formula  symmetry  functional  result
La₇Sn₃  C2/m, #12  r2SCAN  cell volume V (Z = 2) 648.0 Å³
Pb₂AlTaO₆  P4/mmm, #123  PBEsol  cell volume V (10 atoms) 121.5 Å³